Computed values

La2TbAu2As4 (space group C2/m), neutral Tb vacancy; LDA (remark: 4f moments left out); change of the net moment by a vacancy 0.00 μB
Sc3In2Se6 (space group C2/m), neutral missing In atom; r2SCAN+rVV10; change of the net moment by a vacancy 0.00 μB
NaY5W12O32 (space group P2/m), neutral W vacancy; r2SCAN; change of the net moment by a vacancy 0.00 μB
TaSbO5 (space group Cc), neutral missing O atom; r2SCAN; change of the net moment by a vacancy 0.00 μB
magnesium nitride (Mg3N2) (space group Ia-3), neutral missing N atom; r2SCAN (remark: unsure); change of the net moment by a vacancy 0.00 μB
Na4Ag2MnCl8 (space group C2/m), neutral Ag vacancy; r2SCAN+rVV10; change of the net moment by a vacancy 0.00 μB
LiMg4AlV4O10 (space group C2/m), neutral V vacancy; r2SCAN+U; change of the net moment by a vacancy 5 μB
K3PtO4 (space group I4/mmm), neutral O vacancy; r2SCAN; change of the net moment by a vacancy 2.66 μB
Ag2HgSiTeSe3 (space group P1), neutral missing Ag atom; r2SCAN+rVV10; change of the net moment by a vacancy 0.00 μB